First-principles data

r²SCAN predicts that CdZn3Te4 (I-42m, tetragonal) has a shear modulus of 22 GPa and a Young's modulus of 56 GPa.
r²SCAN predicts that V4Cr (R-3m) (+2.25% shear strain between [11-20] and [0001]) has a lowest optical phonon at the zone centre (negative if imaginary) of 212.9 cm⁻¹.
HSE06 gives TaSi (P-6m2, hexagonal) a density of states within about 0.2 eV of the Fermi level of 0.305 states/eV per atom and a mean Fermi velocity of 8.354 10⁵ m/s.
PBEsol gives Ti8Ga2Sb3N4 (R3, rhombohedral) a bulk modulus of 66 GPa.